{"formula": "Ti3HfN4", "sg": "No. 65", "xc": "DFT (LDA)", "net magnetic moment μ [Bohr magnetons per atom]": 0.0}
{"formula": "PdIr2RuLa8", "sg": "No. 10", "case": "193Ir Mössbauer spectroscopy", "xc": "DFT-r2SCAN", "Ir Mössbauer shift δ (w.r.t. Ir metal) [mm/s]": 3.70}